LDA predicts that PdPtSn2 (Pmn21, #31) (remark: doubtful: it includes the strain energy of another functional's geometry) has an energy of mixing from PdSn and PtSn in the Pnma structure of -11.82 meV/atom.